Computed values

[r2SCAN meta-GGA] AlPr2Ge6 (space group C2/m): 46 component of the elastic stiffness tensor in Voigt notation = 0.0 GPa